Simulation summary

| formula | space group | system | functional | remark | result |
|---|---|---|---|---|---|
| GaPSe2S2 | P21/c, no. 14 | - | HSE06 | - | computed minimum direct band gap 2.96 eV; density ρ 3.10 g/cm^3; energy above the lowest-energy combination of other phases 4 meV per atom |
| Al7Au2Ca3 | R-3m, no. 166 | - | r2SCAN | - | formation energy from the elements -0.5 eV atom⁻¹ |
| C(111) [Fd-3m] with a GeTe(100) [Fm-3m] overlayer | - | - | r²SCAN+rVV10 | - | shortest nearest-neighbour distance across the interface 2.08 Å |
| V4SrK2O12 | P4/nbm, no. 125 | at 300 kelvin | r2SCAN | - | isochoric heat capacity Cv 1.87 MJ/(m³ K) |
| hafnium oxide (HfO2) | Pca21, no. 29 | substitutional nitrogen impurity at the oxygen site, on the 4a site, fractional coordinates 0.13, 0.43, 0.36 | r²SCAN with HSE06 band edges | further charges may be stable | zero-phonon transition energy for electron capture by the q = 0 defect 3.78 eV; Franck–Condon relaxation energy on electron trapping by the 0 charge state 1.27 eV; average phonon energy for electron capture in charge state 0 50 meV; lower limit on the Huang–Rhys factor for electron capture by a center of charge 0 25.1; luminescence peak if a centre of charge 0 captures an electron radiatively 2.52 eV |
| Al2Y2GeSi | Amm2, no. 38 | - | r2SCAN | - | real part of the dielectric function at 633 nm 4.6; imaginary permittivity ε″ at 633 nm 22 |
| NiV4 | Fmmm, no. 69 | - | r2SCAN | - | average volume per atom 13 Å^3/atom |
| Al3GaRh2Sc2 | Cm, no. 8 | - | r2SCAN | - | Im ε_inter at ħω = 0.5 eV 58; Im ε_inter at ħω = 0.75 eV 46; Im ε_inter at ħω = 1 eV 28; Im ε_inter at ħω = 1.25 eV 25; Im ε_inter at ħω = 1.5 eV 22; Im ε_inter at ħω = 2 eV 15 |